Calculated properties

Calculations on MgInRhO4 (No. 91) with DFT (r2SCAN) yield an energy above hull of 9 meV/atom, a cohesive energy of 4.81 eV/atom and a density of 6.23 g/cm³.

With r2SCAN+rVV10, we obtain for Ag2CdSiTe2Se2 (Fmm2) an energy above hull of 70 meV/atom, a cohesive energy of 3.14 eV/atom, a density of 5.69 g/cm³ and a formation energy with spin-orbit coupling of -0.273 eV/atom.

With r2SCAN+rVV10, we obtain for Sr2TeI2 (No. 164) an energy above hull of 9 meV/atom, a cohesive energy of 3.83 eV/atom, a density of 4.41 g/cm³ and a formation energy with spin-orbit coupling of -1.959 eV/atom.

With r2SCAN+rVV10, we obtain for KHgInCl6 (No. 163) an energy above hull of 16 meV/atom, a cohesive energy of 2.80 eV/atom, a density of 3.63 g/cm³ and a formation energy with spin-orbit coupling of -1.441 eV/atom.

With r2SCAN+U+rVV10, we obtain for Rb6V3Br14 (No. 143) an energy above hull of 71 meV/atom and a density of 3.67 g/cm³.

With r2SCAN+rVV10, we obtain for RbHgBrF2 (No. 11) an energy above hull of 45 meV/atom, a cohesive energy of 2.79 eV/atom, a density of 5.57 g/cm³ and a formation energy with spin-orbit coupling of -1.816 eV/atom.

Calculations on CeCuOSe (No. 129) with DFT (r2SCAN) yield an energy above hull of 45 meV/atom, a cohesive energy of 5.48 eV/atom and a density of 7.00 g/cm³.

Calculations on C13H13BrN2O4 (No. 2) with r2SCAN+rVV10 yield an energy above hull of 396 meV/atom, a cohesive energy of 4.77 eV/atom and a density of 1.80 g/cm³.

With DFT (r2SCAN), we obtain for ZnSeO3 (No. 61) an energy above hull of 0.0 meV/atom, a cohesive energy of 3.70 eV/atom and a density of 4.73 g/cm³. Experiment gives ZnSeO3 (α) a density of 3.94 g/cm³.

Calculations on Tl3DySc2S6 (No. 12) with DFT (r2SCAN) (remark: 4f levels left out) yield an energy above hull of 8 meV/atom, a density of 6.04 g/cm³ and a formation energy with spin-orbit coupling of -1.601 eV/atom.

With r2SCAN+rVV10, we obtain for Tl9GdTe6 (No. 87) an energy above hull of 0.0 meV/atom, a cohesive energy of 3.10 eV/atom, a density of 8.83 g/cm³ and a formation energy with spin-orbit coupling of -0.509 eV/atom.

With DFT (r2SCAN), we obtain for SrRuTeO6 (P312) an energy above hull of 0.0 meV/atom, a cohesive energy of 4.76 eV/atom, a density of 5.37 g/cm³ and a formation energy with spin-orbit coupling of -1.703 eV/atom.

With r2SCAN+rVV10, we obtain for Bi3SbS6 (No. 36) an energy above hull of 92 meV/atom, a cohesive energy of 3.22 eV/atom, a density of 5.96 g/cm³ and a formation energy with spin-orbit coupling of -0.228 eV/atom.

Calculations on KLa5C2Cl10 (P21/c) with r2SCAN+rVV10 yield an energy above hull of 0.0 meV/atom, a cohesive energy of 5.17 eV/atom and a density of 3.89 g/cm³.

Calculations on Rb2LiFeAs2 (No. 72) with r2SCAN+rVV10 yield an energy above hull of 0.0 meV/atom, a cohesive energy of 2.95 eV/atom and a density of 4.16 g/cm³.

Calculations on CaCrF5 (No. 71) with r2SCAN+U yield an energy above hull of 23 meV/atom and a density of 3.06 g/cm³.

Calculations on Na5SiP3 (No. 14) with DFT (r2SCAN) yield an energy above hull of 0.0 meV/atom, a cohesive energy of 2.79 eV/atom and a density of 2.09 g/cm³.

With r2SCAN+rVV10, we obtain for PmSeCl (P21/m) (remark: 4f levels left out) an energy above hull of 28 meV/atom and a density of 5.13 g/cm³.

Calculations on Sr2GaTaO6 (I4/m) with DFT (r2SCAN) yield an energy above hull of 0.0 meV/atom, a cohesive energy of 6.19 eV/atom, a density of 7.07 g/cm³ and a formation energy with spin-orbit coupling of -3.050 eV/atom.

Calculations on SnGe2Se6 (No. 15) with r2SCAN+rVV10 yield an energy above hull of 59 meV/atom, a cohesive energy of 3.38 eV/atom, a density of 4.85 g/cm³ and a formation energy with spin-orbit coupling of -0.288 eV/atom.

With r2SCAN+rVV10, we obtain for CsUSe2F (No. 11) an energy above hull of 0.0 meV/atom, a cohesive energy of 4.84 eV/atom, a density of 5.72 g/cm³ and a formation energy with spin-orbit coupling of -2.234 eV/atom.

Calculations on Ce3EuO4Cl4 (No. 25) with r2SCAN+U yield an energy above hull of 0.0 meV/atom and a density of 5.75 g/cm³.

With r2SCAN+rVV10, we obtain for Cs3Sm3ZrS8 (R-3m) (remark: 4f levels left out) an energy above hull of 18 meV/atom and a density of 4.32 g/cm³.

Calculations on BaYTe2F (P4/mmm) with r2SCAN+rVV10 yield an energy above hull of 82 meV/atom, a cohesive energy of 5.05 eV/atom, a density of 5.29 g/cm³ and a formation energy with spin-orbit coupling of -2.550 eV/atom.

Calculations on Fe5O4F8 (No. 65) with r2SCAN+U yield an energy above hull of 63 meV/atom and a density of 4.28 g/cm³.

Calculations on K2HgZn2Br6 (No. 2) with r2SCAN+rVV10 yield an energy above hull of 61 meV/atom, a cohesive energy of 2.58 eV/atom, a density of 4.13 g/cm³ and a formation energy with spin-orbit coupling of -1.221 eV/atom.

Calculations on CsAu(N3)4 (C2/c) with DFT (r2SCAN) yield an energy above hull of 561 meV/atom, a cohesive energy of 3.91 eV/atom, a density of 3.43 g/cm³ and a formation energy with spin-orbit coupling of 0.481 eV/atom.

Calculations on MgFeV(P2O7)2 (No. 1) with r2SCAN+U yield an energy above hull of 26 meV/atom and a density of 3.05 g/cm³.

With r2SCAN+U, we obtain for yttrium iron garnet (Y3Fe5O12) an energy above hull of 0.0 meV/atom and a density of 5.15 g/cm³. Measurements on it find a density of 5.17 g/cm³ (cubic, single crystal, 298 K).

With DFT (r2SCAN), we obtain for HgMnGa4S8 (P-4) an energy above hull of 1 meV/atom, a cohesive energy of 3.56 eV/atom, a density of 4.19 g/cm³ and a formation energy with spin-orbit coupling of -0.799 eV/atom.

Calculations on CsK3Mg2Sn2 (No. 6) with DFT (r2SCAN) yield an energy above hull of 12 meV/atom, a cohesive energy of 1.88 eV/atom, a density of 2.68 g/cm³ and a formation energy with spin-orbit coupling of -0.238 eV/atom.

With r2SCAN+U, we obtain for MnIn2F4 (No. 139) an energy above hull of 126 meV/atom and a density of 4.95 g/cm³.